DFT results

Crystal & Space group & Theory & Remark & Result \\
\hline
ordered InAs0.5P0.5 & I-42d & HSE06 with spin–orbit coupling & - & undoped Seebeck coefficient with scattering by density of states (600 K) -717 μV/K; undoped Seebeck coefficient with scattering by density of states (900 K) -465 μV/K \\
Ba3Si4 & P42/mnm & HSE06 with spin–orbit coupling & - & undoped Seebeck coefficient with scattering by density of states (300 K) -554 μV/K; undoped Seebeck coefficient with scattering by density of states (600 K) -304 μV/K; undoped Seebeck coefficient with scattering by density of states (900 K) -218 μV/K \\
AgBiZnO4 & Imma & HSE06 with spin–orbit coupling & - & undoped Seebeck coefficient with scattering by density of states (300 K) -547 μV/K; undoped Seebeck coefficient with scattering by density of states (600 K) -246 μV/K; undoped Seebeck coefficient with scattering by density of states (900 K) -161 μV/K \\
CuInTe2 & I-42d & r²SCAN with spin–orbit coupling & The undoped crystal's own electrons and holes change the coefficient by 10 μV/K or more up to 10¹⁸ per cm³ at 600 K and up to 10¹⁹ at 900 K, and the second set's often at heavier doping and lower temperature too. Those values, of which some even have their sign reversed, hang on the gap, and on giving electrons and holes the same relaxation time. r2SCAN usually makes a gap too narrow. HSE06 gives these bands a gap of 0.80 eV & undoped Seebeck coefficient with scattering by density of states (300 K) -480 μV/K; undoped Seebeck coefficient with scattering by density of states (600 K) -232 μV/K; undoped Seebeck coefficient with scattering by density of states (900 K) -160 μV/K \\
Hg2ZnS3 & Cmc21 & r²SCAN with spin–orbit coupling & The undoped crystal's own electrons and holes change the coefficient by 10 μV/K or more up to 10¹⁸ per cm³ at 600 K and up to 10¹⁹ at 900 K, and the second set's often at heavier doping and lower temperature too. Those values, of which some even have their sign reversed, hang on the gap, and on giving electrons and holes the same relaxation time. r2SCAN usually makes a gap too narrow. HSE06 gives these bands a gap of 1.25 eV & undoped Seebeck coefficient with scattering by density of states (600 K) -494 μV/K; undoped Seebeck coefficient with scattering by density of states (900 K) -317 μV/K \\
CaCdGe & P-62m & r²SCAN with spin–orbit coupling & The undoped crystal's own electrons and holes change the coefficient by 10 μV/K or more up to 10²⁰ per cm³ at 300 K, up to 10²⁰ at 600 K and up to 10²⁰ at 900 K, and the second set's often at heavier doping and lower temperature too. Those values, of which some even have their sign reversed, hang on the overlap, and on giving electrons and holes the same relaxation time. r2SCAN can close a real gap. HSE06 gives these bands no gap & undoped Seebeck coefficient with scattering by density of states (300 K) 17 μV/K; undoped Seebeck coefficient with scattering by density of states (600 K) 18 μV/K; undoped Seebeck coefficient with scattering by density of states (900 K) 8 μV/K \\
Ba2MgBi2 & Ibam & HSE06 with spin–orbit coupling & - & undoped Seebeck coefficient with scattering by density of states (300 K) 50 μV/K; undoped Seebeck coefficient with scattering by density of states (600 K) 15 μV/K; undoped Seebeck coefficient with scattering by density of states (900 K) 30 μV/K \\
half-Heusler MgAgSb & - & HSE06 with spin–orbit coupling & - & undoped Seebeck coefficient with scattering by density of states (300 K) -8 μV/K; undoped Seebeck coefficient with scattering by density of states (600 K) -9 μV/K; undoped Seebeck coefficient with scattering by density of states (900 K) -10 μV/K \\
TlErSe2 & R-3m & r²SCAN with spin–orbit coupling & - & undoped Seebeck coefficient with scattering by density of states (900 K) 711 μV/K \\
Ag2CdSiTe3Se & Cm & HSE06 with spin–orbit coupling & - & undoped Seebeck coefficient with scattering by density of states (600 K) -835 μV/K; undoped Seebeck coefficient with scattering by density of states (900 K) -558 μV/K \\
BaCa2Bi2 & P-3m1 & HSE06 with spin–orbit coupling & - & undoped Seebeck coefficient with scattering by density of states (900 K) -218 μV/K \\
CuTaO3 & R-3 & r²SCAN with spin–orbit coupling & The undoped crystal's own electrons and holes change the coefficient by 10 μV/K or more up to 10¹⁸ per cm³ at 900 K, and the second set's often at heavier doping and lower temperature too. Those values hang on the gap, and on giving electrons and holes the same relaxation time. r2SCAN usually makes a gap too narrow. HSE06 gives these bands a gap of 2.93 eV; The holes are so heavy that they may hop rather than move in bands, which the calculation assumes & undoped Seebeck coefficient with scattering by density of states (900 K) -867 μV/K \\